formula	symmetry	functional	result
Tb₂CdGe₂	P4/mbm	r2SCAN	Fermi-level DOS projected onto Tb 5d orbitals (per eV per Tb atom) 0.51; Fermi-level DOS projected onto Cd 4d orbitals (per eV per Cd atom) 0.012; Fermi-level DOS projected onto Ge 4s orbitals (per eV per Ge atom) 0.003; Fermi-level DOS projected onto Ge 4p orbitals (per eV per Ge atom) 0.15
LaYAu2	Amm2	r2SCAN	Fermi-level DOS projected onto La 5d orbitals (per eV per La atom) 0.85; Fermi-level DOS projected onto La 4f orbitals (per eV per La atom) 0.12; Fermi-level DOS projected onto Y 4d orbitals (per eV per Y atom) 0.81; Fermi-level DOS projected onto Au 5d orbitals (per eV per Au atom) 0.038
LaPt₂SbAs	P4/nmm	r2SCAN	Fermi-level DOS projected onto La 5d orbitals (per eV per La atom) 0.31; Fermi-level DOS projected onto La 4f orbitals (per eV per La atom) 0.083; Fermi-level DOS projected onto Pt 5d orbitals (per eV per Pt atom) 0.21; Fermi-level DOS projected onto Sb 5s orbitals (per eV per Sb atom) 0.027; Fermi-level DOS projected onto Sb 5p orbitals (per eV per Sb atom) 0.26; Fermi-level DOS projected onto As 4s orbitals (per eV per As atom) 0.022
V₃GaN	Cmcm	r2SCAN	Fermi-level DOS projected onto V 3d orbitals (per eV per V atom) 0.75; Fermi-level DOS projected onto Ga 4s orbitals (per eV per Ga atom) 0.010; Fermi-level DOS projected onto Ga 4p orbitals (per eV per Ga atom) 0.096; Fermi-level DOS projected onto N 2p orbitals (per eV per N atom) 0.048
Sr₂Au₅Al	I4mm	r2SCAN	Fermi-level DOS projected onto Sr 4d orbitals (per eV per Sr atom) 0.45; Fermi-level DOS projected onto Au 5d orbitals (per eV per Au atom) 0.064; Fermi-level DOS projected onto Al 3p orbitals (per eV per Al atom) 0.56
CeScSb	I4/mmm	r2SCAN+rVV10	Fermi-level DOS projected onto Ce 5d orbitals (per eV per Ce atom) 0.57; Fermi-level DOS projected onto Ce 4f orbitals (per eV per Ce atom) 0.38; Fermi-level DOS projected onto Sc 3d orbitals (per eV per Sc atom) 0.80; Fermi-level DOS projected onto Sb 5s orbitals (per eV per Sb atom) 0.006; Fermi-level DOS projected onto Sb 5p orbitals (per eV per Sb atom) 0.053
RuRhPt	Pmmn	r2SCAN	Fermi-level DOS projected onto Ru 4d orbitals (per eV per Ru atom) 1.07; Fermi-level DOS projected onto Rh 4d orbitals (per eV per Rh atom) 1.59; Fermi-level DOS projected onto Pt 5d orbitals (per eV per Pt atom) 0.71
Hf₄AgAu	P4/mmm	r2SCAN	Fermi-level DOS projected onto Hf 5d orbitals (per eV per Hf atom) 0.28; Fermi-level DOS projected onto Ag 4d orbitals (per eV per Ag atom) 0.030; Fermi-level DOS projected onto Au 5d orbitals (per eV per Au atom) 0.043
NbCrCo	Imma	r2SCAN	Fermi-level DOS projected onto Nb 4d orbitals (per eV per Nb atom) 1.04; Fermi-level DOS projected onto Cr 3d orbitals (per eV per Cr atom) 0.87; Fermi-level DOS projected onto Co 3d orbitals (per eV per Co atom) 0.75
ordered Ba₀.₂₅Sr₀.₇₅Zn	P4/mmm	r2SCAN	Fermi-level DOS projected onto Ba 5d orbitals (per eV per Ba atom) 0.86; Fermi-level DOS projected onto Sr 4d orbitals (per eV per Sr atom) 0.74; Fermi-level DOS projected onto Zn 3d orbitals (per eV per Zn atom) 0.004
Ca₂Ir₃As₄	Fmmm	r2SCAN	Fermi-level DOS projected onto Ca 3d orbitals (per eV per Ca atom) 0.28; Fermi-level DOS projected onto Ir 5d orbitals (per eV per Ir atom) 0.69; Fermi-level DOS projected onto As 4s orbitals (per eV per As atom) 0.029; Fermi-level DOS projected onto As 4p orbitals (per eV per As atom) 0.47
Ag₃O	P3̄1m	r2SCAN	Fermi-level DOS projected onto Ag 4d orbitals (per eV per Ag atom) 0.064; Fermi-level DOS projected onto O 2p orbitals (per eV per O atom) 0.24